When the rhombohedral Ta8Nb4N11 (01-18) surface in #166 is calculated with DFT (r2SCAN), the γ_surf is 3.05 J/m².